Calculated properties

Task: estimate the HSE06+D3 result for hexagonal InGaO3 [P63/mmc].
Answer: volume of the conventional unit cell 112.6 Å³, number of formula units Z 2 and volume per atom 11.26 Å³

Q: What does r²SCAN+U give for AlCuLa2O6 [#148]?
A: The unit cell volume (hexagonal axes) is 339.3 Å³ and the number of formula units Z is 3.

Q: What does LDA give for Ir2O3 [R-3c]?
A: The cell volume V (hexagonal axes, 30 atoms) is 321.4 Å³ and the volume per atom is 10.71 Å³.

Task: estimate the r2SCAN result for CsLi2As [Pmmn].
Answer: unit-cell volume 215.3 Å³ and number of formula units Z 2

Task: estimate the PBEsol result for AgAu4Ba2Bi3 [#115].
Answer: cell volume V (10 atoms) 269.3 Å³

Q: What does r²SCAN+SOC give for Al4PSb3 [P3m1]?
A: The cell volume V is 216.6 Å³ and the number of formula units Z is 1.

Q: What does PBE give for bcc indium metal?
A: The unit cell volume is 55.52 Å³, the number of atoms in the cell is 2 and the volume per atom is 27.76 Å³.

Task: estimate the r2SCAN result for TiNbSi4 [Amm2].
Answer: conventional cell volume (12 atoms) 174.3 Å³

Q: What does PET-OMAD-S (machine-learned potential) give for GeO5W [#38]?
A: The unit cell volume is 173.9 Å³ and the number of formula units Z is 2.

Q: What does MS-B86bl give for titanium monosilicide [#225]?
A: The unit cell volume (8 atoms) is 133.0 Å³.

Task: estimate the LDA result for CrFe3Ge8 [#21].
Answer: unit cell volume 324.9 Å³ and number of formula units Z 2

Task: estimate the HSE06 result for BaMnO6SrTe [#216] (remark: not the ground state).
Answer: cell volume V (40 atoms) 538.5 Å³ and volume per atom 13.46 Å³

Task: estimate the r2SCAN result for GaLuO [#7].
Answer: unit cell volume 1132 Å³ and number of atoms in the cell 72

Q: What does optB88-vdW give for SrHOCl [C2/m]?
A: The volume of the conventional unit cell (16 atoms) is 297.1 Å³.

Task: estimate the r²SCAN+rVV10 result for HgIn2Se3 [C2/m].
Answer: unit cell volume 749.3 Å³ and number of formula units Z 4

Task: estimate the PET-MAD-S 1.6 (machine-learned potential) result for Al2As3Ga3P2 [#44].
Answer: cell volume 436.4 Å³ and number of formula units Z 2

Q: What does r2SCAN give for CaN4PmRe [#11]?
A: The cell volume is 260.1 Å³ and the number of formula units Z is 2.

Task: estimate the PBE result for PdY [#221].
Answer: volume of the conventional unit cell (Z = 1) 43.50 Å³

Q: What does LAK give for C2MoTa [#164]?
A: The unit cell volume (Z = 1) is 45.48 Å³.

Task: estimate the r2SCAN result for CCdTi2 MAX phase.
Answer: unit cell volume (Z = 2) 119.7 Å³

Task: estimate the vdW-DF-cx result for MoZr [#129].
Answer: volume of the conventional unit cell (Z = 2) 73.68 Å³ and volume per atom 18.42 Å³

Task: estimate the r2SCAN result for As2Ir2La [#129].
Answer: unit cell volume (10 atoms) 186.8 Å³

Q: What does r2SCAN give for Ga2PtRh3 [#10]?
A: The volume of the unit cell (Z = 1) is 83.76 Å³.

Q: What does AM05 give for Al2Se2SrTe2 [#30]?
A: The unit cell volume (14 atoms) is 415.4 Å³.